compound  space group  functional  result
LaIrBN  P4/nmm, no. 129  r²SCAN  electric field gradient V_zz at N -0.52 ×10²¹ V/m²; EFG asymmetry parameter η at the N site 0.00; N NQCC (absolute value) 0.257 MHz; highest nuclear quadrupole resonance frequency of nitrogen 0.193 MHz
Cs₂NpBr₄Cl₂  C2/m, no. 12  r2SCAN+U  electric field gradient V_zz at Cs -0.84 ×10²¹ V/m²; EFG asymmetry parameter η at the Cs site 0.22; Cs NQCC (absolute value) 0.070 MHz; highest nuclear quadrupole resonance frequency of cesium 0.015 MHz; electric field gradient V_zz at Br 11.1 ×10²¹ V/m²; EFG asymmetry parameter η at the Br site 0.31